First-principles data

Formula, Symmetry, Method, Result
Sr2CoMoO6, P-1, r2SCAN+U, volume of the conventional unit cell (Z = 1) 123.8 Å³
Mg3Zn, Pm-3m, rev-vdW-DF2, unit cell volume (4 atoms) 82.61 Å³; volume per atom 20.65 Å³
Au1 Ni1 Sn8, #21, PBEsol, volume of the unit cell 470.0 Å³; number of atoms in the cell 20; volume per atom 23.50 Å³
Li2AuGa, F-43m, LAK, volume of the conventional unit cell 244.7 Å³; number of atoms in the cell 16; volume per atom 15.30 Å³
Cd1 Hg3 S4, #215, rSCAN, unit cell volume 207.6 Å³; number of formula units Z 1; volume per atom 25.95 Å³
TiNbTc, I4mm, r2SCAN, cell volume V (Z = 2) 96.24 Å³
Co3 Pt4 V2, #12, r2SCAN, cell volume (Z = 2) 241.0 Å³; volume per atom 13.39 Å³
Te-I, -, LDA, volume of the conventional unit cell (3 atoms) 96.34 Å³
ThCr2Si2-type SrCo₂Si₂, #139, r2SCAN, unit cell volume (Z = 2) 165.2 Å³
GeO2, I41/amd, SevenNet-0 (machine-learned potential), conventional cell volume 255.1 Å³; number of atoms in the cell 12; volume per atom 21.26 Å³
As1 Cd2 P1, #14, r2SCAN+rVV10, unit cell volume 357.9 Å³; number of formula units Z 4
Cl1 Fe2 I1 S2, #25, vdW-DF-C09, unit-cell volume 118.3 Å³; number of formula units Z 1
Cu1 La3 Se7 Ti1, #173, r2SCAN, conventional cell volume 624.9 Å³; number of formula units Z 2
La2 O12 Pb2 W2 Zn1, #148, MACE-MPA-0+D3(BJ) (machine-learned potential), "cell volume V (hexagonal axes, Z = 3) 764.2 Å³"
β-HgS, #216, MACE-MPA-0+D3(BJ) (machine-learned potential), unit cell volume 208.7 Å³; number of atoms in the cell 8; volume per atom 26.09 Å³
CoRu, Pm-3m, TPSS, conventional cell volume (2 atoms) 24.56 Å³
Al2 In2 S1 Se3, #8, LDA, unit-cell volume 402.4 Å³; number of formula units Z 2
CuIrTe2, P-3m1, PBEsol, cell volume 80.04 Å³; number of formula units Z 1; volume per atom 20.01 Å³
Ag1 Cu1 Pd2, #225, EAM (force field), conventional cell volume 238.1 Å³; number of atoms in the cell 16
Li1 Zn1, #221, PET-OMat-S (machine-learned potential), unit cell volume (2 atoms) 29.39 Å³
CsCl-type CaCd, -, LAK, unit cell volume (2 atoms) 58.90 Å³
Pt7Cu, Fm-3m, PBEsol, unit cell volume (32 atoms) 467.8 Å³
Al2 As4 In3 P1, #44, HSE06, cell volume V (20 atoms) 509.3 Å³; volume per atom 25.47 Å³
SrNiBi2, P4/nmm, r2SCAN+rVV10, conventional cell volume 217.2 Å³; number of formula units Z 2